Calculated properties

1. In2Al3As4Sb (Imm2): PET-OMat-S (machine-learned potential) θ_D^el 288.7 K